monoclinic KNpO₆Pb₂ (#12) by r2SCAN => volume of the unit cell 363.0 Å³, number of atoms in the cell 20
LiPtF6 (R-3) by AM05 => cell volume V (hexagonal axes) 284.4 Å³, number of formula units Z 3
tetragonal O₄Sr₅ (#87) by SevenNet-0 (machine-learned potential) => volume of the unit cell (18 atoms) 366.8 Å³
orthorhombic Gd₂GePt (#38) by r2SCAN => volume of the conventional unit cell 186.3 Å³, number of formula units Z 2, volume per atom 23.29 Å³
defect chalcopyrite CdGa₂Se₄ by r2SCAN+rVV10 => cell volume V 357.1 Å³, number of atoms in the cell 14, volume per atom 25.51 Å³
Hf4C3O (Cmmm) by HSE06 => unit cell volume (Z = 2) 196.8 Å³
trigonal As₆Ca₂Y₇ (#164) by r2SCAN => cell volume V (15 atoms) 429.3 Å³
trigonal Hf₂S₂SeTe (#156) by PBE+D3(BJ) => volume of the conventional unit cell 143.0 Å³, number of atoms in the cell 6, volume per atom 23.84 Å³
rhombohedral AlCrN₃W (#155) by LDA => conventional cell volume (hexagonal axes, 36 atoms) 313.7 Å³
trigonal AlGaN₃Sc (#156) by r2SCAN => unit cell volume 58.28 Å³, number of atoms in the cell 6, volume per atom 9.713 Å³
cubic ordered CdSe₀.₂₅S₀.₇₅ (#215) by PET-OMat-S (machine-learned potential) => unit cell volume (8 atoms) 216.5 Å³, volume per atom 27.06 Å³
La8P3Te4Se (R-3m) by r2SCAN+rVV10 => cell volume V (hexagonal axes, 48 atoms) 1469 Å³
tetragonal AlAu₂GaSe₄ (#82) by PBEsol => volume of the unit cell 384.2 Å³, number of atoms in the cell 16, volume per atom 24.01 Å³
PbSi5C6 (P3m1) by GFN1-xTB (tight binding) => cell volume V (12 atoms) 145.9 Å³
KMgPO4 (P63) by PBEsol => unit cell volume 627.1 Å³, number of formula units Z 6, volume per atom 14.93 Å³
rhombohedral N₂TiZr (#166) by PET-OMat-S (machine-learned potential) => unit-cell volume (hexagonal axes) 130.8 Å³, number of formula units Z 3, volume per atom 10.90 Å³